| Formula | Symmetry | Theory | Conventional cell volume [Å³] | Number of formula units Z |
|---|---|---|---|---|
| CdMgLi2P2 | #115 | DFT (PBEsol) | 108.3 | 1 |